[DFT-LDA] TiAl₂ (P6/mmm): unit-cell volume (Z = 1) = 45.97 Å³, volume per atom = 15.32 Å³
[r2SCANh] Ga₃₂As₇P₂₄N (P4̄3m): cell volume V (64 atoms) = 1300 Å³, volume per atom = 20.31 Å³
[r2SCAN+D4] alpha-molybdenum trichloride: conventional cell volume = 370.4 Å³, number of atoms in the cell = 16
[r2SCAN+rVV10] Y₂Ag₅Si₂ (P4/mmm): volume of the unit cell = 171.9 Å³, number of formula units Z = 1
[r2SCAN+D3] dititanium nitride (R3̄m): unit cell volume (hexagonal axes, 9 atoms) = 110.2 Å³, volume per atom = 12.25 Å³
[r2SCAN+rVV10] monoclinic gallium(III) sulfide (Cc): conventional cell volume (20 atoms) = 428.6 Å³, volume per atom = 21.43 Å³
[r2SCAN+rVV10] LaPdSb₂ (P4/nmm): unit cell volume = 204.8 Å³, number of atoms in the cell = 8, volume per atom = 25.60 Å³
[DFT (PBEsol)] cubic lanthanum cobaltite: volume of the conventional unit cell (Z = 1) = 53.89 Å³
[DFT (PBEsol)] Fe2Pd (Fd-3m): volume of the unit cell (Z = 8) = 294.4 Å³
[rVV10] BiPS₂I₂ (Pm): cell volume V = 191.7 Å³, number of atoms in the cell = 6
[SevenNet-0 (machine-learned potential)] Rb2PbSeSO6 (R-3m): unit cell volume (hexagonal axes, 66 atoms) = 1265 Å³
[hybrid DFT (HSE06)] In₂Ga₂N₃As (Pm): unit cell volume (Z = 1) = 126.5 Å³
[PET-OMat-S (machine-learned potential)] LiSr₂AgP₂ (P6̄m2): cell volume (6 atoms) = 138.6 Å³
[MACE-MPA-0 (machine-learned potential)] RuCuZn₂ (P4₂/mmc): conventional cell volume (Z = 4) = 214.2 Å³
[DFT (r2SCAN)] BaCaSiO₄ (P3m1): unit-cell volume = 203.8 Å³, number of atoms in the cell = 14, volume per atom = 14.56 Å³
[SG4] BaAs (C2/m): volume of the conventional unit cell = 254.2 Å³, number of atoms in the cell = 8, volume per atom = 31.78 Å³
[DFT (PBEsol)] AgIn₃As₂S₂ (P4̄m2): volume of the unit cell (Z = 1) = 207.3 Å³
[DFT (r2SCAN)] lithium orthoantimonate (P2/c): unit cell volume = 150.7 Å³, number of atoms in the cell = 16, volume per atom = 9.420 Å³
[optB86b-vdW] Co₂Ag₂AlAs (P3m1): volume of the unit cell = 89.67 Å³, number of atoms in the cell = 6
[r2SCAN+rVV10] InSnSe (P-3m1): unit-cell volume = 189.1 Å³, number of formula units Z = 2
[PET-OMat-S (machine-learned potential)] Fe₂AsSb (Amm2): cell volume = 379.8 Å³, number of atoms in the cell = 24
[r2SCAN+rVV10] CaLaAgTeSe₂ (Cmcm): volume of the conventional unit cell = 683.5 Å³, number of formula units Z = 4
[optB88-vdW] K2TaNbO6 (Imm2): volume of the conventional unit cell = 260.2 Å³, number of formula units Z = 2
[r2SCAN+rVV10] Ba6Bi2AsP (P21/c): conventional cell volume (20 atoms) = 878.6 Å³, volume per atom = 43.93 Å³